Computed values

* Gd<sub>2</sub>Re<sub>2</sub>Si<sub>2</sub>B in C2/m: r2SCAN quadrupole coupling size (B) 2.06 MHz, highest NQR line (B) 1.08 MHz